[PET-OMat-S+D3(BJ) (machine-learned potential)] SrCaSSe (R3m): volume of the conventional unit cell (hexagonal axes) = 313.0 Å³, number of formula units Z = 3, volume per atom = 26.08 Å³
[rev-vdW-DF2] hafnium zirconium nitride (HfZrN) (Pmn2_1): volume of the conventional unit cell (Z = 2) = 94.47 Å³, volume per atom = 15.74 Å³
[r2SCAN] yttrium tantalum nitride (YTa3N6) (P2_1/c): volume of the conventional unit cell (Z = 8) = 977.6 Å³
[r2SCAN] SrCu2Sn2 intermetallic (C2/m): volume of the conventional unit cell = 223.6 Å³, number of formula units Z = 2
[PBEsol] MgHfIrGa (F-43m): volume of the conventional unit cell (Z = 4) = 263.6 Å³, volume per atom = 16.47 Å³
[r²SCAN+D3(BJ)-ATM] MgCdH2O2F2 (Pm): volume of the conventional unit cell = 79.96 Å³, number of formula units Z = 1, volume per atom = 9.995 Å³
[LDA] ruthenium aluminum germanide (Ru2AlGe) (P4/mmm): volume of the conventional unit cell = 51.73 Å³, number of atoms in the cell = 4, volume per atom = 12.93 Å³
[SevenNet-l3i5 (machine-learned potential)] Zr3Nb2Pt (Cmmm): volume of the conventional unit cell (12 atoms) = 239.6 Å³
[r2SCAN] Hf2RePt intermetallic (Cmmm): volume of the conventional unit cell (8 atoms) = 141.7 Å³, volume per atom = 17.71 Å³
[PBEsol] AuAgSn4 intermetallic (P4/mmm): volume of the conventional unit cell = 149.2 Å³, number of atoms in the cell = 6, volume per atom = 24.87 Å³
[GFN1-xTB (tight binding)] Si5CGe4 (I-4m2): volume of the conventional unit cell (20 atoms) = 402.5 Å³
[r2SCAN] strontium platinum arsenide (Sr3Pt4As4) (Pmmm): volume of the conventional unit cell (11 atoms) = 237.6 Å³
[PBEsol] ScPd2CuGa2 intermetallic (P-3m1): volume of the conventional unit cell = 91.13 Å³, number of formula units Z = 1, volume per atom = 15.19 Å³
[SevenNet-0 (machine-learned potential)] FeCoPt6Ni6 intermetallic (Cm): volume of the conventional unit cell = 365.9 Å³, number of formula units Z = 2
[HSE03] potassium thorium oxide (K4ThO4) (C2/m): volume of the conventional unit cell = 379.8 Å³, number of formula units Z = 2
[r²SCAN-L] hafnium vanadium carbide (HfV2C2) (Immm): volume of the conventional unit cell = 120.8 Å³, number of formula units Z = 2